Simulation summary

[PBE] VIr2 in Immm: volume of the unit cell (6 atoms) = 84.60 Å³, volume per atom = 14.10 Å³
[r²SCAN] Lu2W3O12 (lutetium tungstate) in Pbcn: cell volume V (Z = 4) = 1374 Å³, volume per atom = 20.20 Å³
[PET-OMat-S (machine-learned potential)] LaCoP in I4_1md: unit cell volume (12 atoms) = 227.3 Å³, volume per atom = 18.95 Å³
[PBEsol] CsRhS2 in C2/m: conventional cell volume (Z = 2) = 172.2 Å³
[PET-OMat-S (machine-learned potential)] KAg3ZrSe4 in P-43m: volume of the conventional unit cell (9 atoms) = 278.7 Å³
[PBEsol] YMnF6 in Fm-3m: unit-cell volume (Z = 4) = 543.0 Å³
[HSE06] AlSiP in Cm: volume of the conventional unit cell = 245.8 Å³, number of formula units Z = 4, volume per atom = 20.48 Å³
[MACE-MPA-0 (machine-learned potential)] ScInN2 in C2/m: unit cell volume = 195.3 Å³, number of formula units Z = 4
[LDA] SrAu4ZnIn in I-4m2: volume of the unit cell = 265.2 Å³, number of atoms in the cell = 14, volume per atom = 18.94 Å³
[optB88-vdW] antiperovskite Sc3InN in Pm-3m: volume of the conventional unit cell = 88.19 Å³, number of atoms in the cell = 5
[PBE] Zr4Ir7Sn6 in Im-3m: cell volume = 638.5 Å³, number of atoms in the cell = 34, volume per atom = 18.78 Å³
[EAM (force field)] PtAg3 in P2/m: unit cell volume = 65.74 Å³, number of atoms in the cell = 4
[PBEsol] CrPt3 in Pmmn (remark: not the ground state): cell volume (8 atoms) = 114.5 Å³
[OFR2] Ta4GeP3 in C2: volume of the unit cell (16 atoms) = 257.0 Å³, volume per atom = 16.06 Å³
[PBE] Sr2CoH6 in Fm-3m: volume of the unit cell (Z = 4) = 412.1 Å³, volume per atom = 11.45 Å³
[r²SCAN] Ti2FeNiSn2 in P-4m2: unit cell volume = 107.2 Å³, number of atoms in the cell = 6, volume per atom = 17.87 Å³
[r²SCAN] RbNaCdS2 in I-4m2: unit cell volume (10 atoms) = 266.7 Å³
[r²SCAN] KNbO3 (potassium niobate) in R-3: unit cell volume (hexagonal axes, Z = 6) = 456.0 Å³
[LDA] ZrIrP in F-43m: cell volume (Z = 4) = 208.5 Å³
[r²SCAN] AcTc4Ga2 in Cmmm: volume of the conventional unit cell (Z = 2) = 263.8 Å³
[r2SCAN+U] Li2Cu3F8 in P4_332: unit cell volume = 613.1 Å³, number of atoms in the cell = 52
[PBEsol] RhPdBe2 in Fm-3m: volume of the unit cell (16 atoms) = 169.9 Å³
[optB88-vdW] Ga4N3P in P-43m: unit cell volume = 110.0 Å³, number of formula units Z = 1
[MS2] Li2SnTe3 in Imm2: unit cell volume (12 atoms) = 386.5 Å³